formula  space group  functional  total spin moment [μB per formula unit]
Fe$_{2}$B$_{2}$O$_{5}$  P-1  r2SCAN+U  0.00